Computed values

We ran r2SCAN+rVV10 on BiTeOF7 [No. 2] and found that its depth of the electron polaron state below the conduction band minimum is 3.27 eV, its self-trapping energy EST for electrons is 1.52 eV and its small electron polaron binding energy on a metal or metalloid site is 1.52 eV.